| Crystal | Symmetry | Theory | Cohesive energy [eV/atom] | Density [g/cm³] | Formation energy with spin-orbit coupling [eV/atom] |
|---|---|---|---|---|---|
| monoclinic CaNpO<sub>2</sub>Br | P2<sub>1</sub>/m, #11 | r2SCAN meta-GGA | 5.73 | 5.99 | -2.999 |